First-principles data

## (112)-oriented Ta4Hf2N3 surface (P42/mnm)
r²SCAN results
surface energy σ: 2.50 J/m2

## VAu3SSe3 (R3m)
MS2 results
remark: doubtful: it includes the strain energy of another functional's geometry
ΔE_f: -0.17 eV per atom

## AgCuZnSnTe4 (I-4), N on Te's site, in the growth that favours it most
r²SCAN+rVV10 with HSE06 band edges results
energy of defect formation with the Fermi level at the gap centre: 3.30 eV

## Ag2Mg3Ca2 (C2/m)
r²SCAN results
volume per atom: 24.7 Å³/atom

## RhNiMg4 (P4/mmm)
r²SCAN results
imaginary part of the interband dielectric function at 0.5 eV: 34
imaginary part of the interband dielectric function at 0.75 eV: 23
imaginary part of the interband dielectric function at 1 eV: 22
imaginary part of the interband dielectric function at 1.25 eV: 22
imaginary part of the interband dielectric function at 1.5 eV: 21
imaginary part of the interband dielectric function at 2 eV: 12

## amorphous Ti86Ta14 oxide
r²SCAN+rVV10 results
remark: a learned potential made the glass
harmonic phonon specific heat at 100 K: 0.205 J g⁻¹ K⁻¹
harmonic phonon specific heat at 150 K: 0.330 J g⁻¹ K⁻¹
harmonic phonon specific heat at 200 K: 0.431 J g⁻¹ K⁻¹
harmonic phonon specific heat at 250 K: 0.507 J g⁻¹ K⁻¹
harmonic phonon specific heat at room temperature: 0.564 J g⁻¹ K⁻¹
harmonic phonon specific heat at 400 K: 0.637 J g⁻¹ K⁻¹

## RbZn2BO3Cl2 (R32)
r²SCAN results
elastic modulus c11: 94.3 GPa
elastic modulus c12: 39.1 GPa
elastic modulus c13: 20.7 GPa
elastic modulus c33: 28.8 GPa
elastic modulus c44: 7.0 GPa
elastic modulus c14: 3.9 GPa

## ScBiSe2Cl2 (Cm)
r²SCAN+D3(BJ)-ATM results
hole eff. mass (directional harmonic avg.): 3.148 m_e
mixing enthalpy with respect to P63mc BiSeCl and P63mc ScSeCl: -25.49 meV per atom

## EuI2 (Pnma)
HSE results
theoretical band-gap energy: 3.12 eV

## CuPt2La (R-3m)
r²SCAN results
unscreened intraband plasma energy: 3.11 eV
lowest principal unscreened plasma frequency: 2.62 eV
lowest-energy plasmon: 12.77 eV
plasmonic figure of merit −ε′/ε″ at 633 nm: 0.12
α_s (opaque sample): 41 %
visible light transmittance of a 10 nm film: 22 %

## TiC (P-6m2)
SCAN results
D(E) averaged from about 0.2 eV below to about 0.2 eV above E_F: 0.181 states/eV per atom

## KB3S5 (P1), +2.4% uniaxial strain along [010]
MACE-MPA-0 (machine-learned potential) results
frequency of the lowest Γ-point optical mode (negative values denote imaginary frequencies): 64.21 cm-1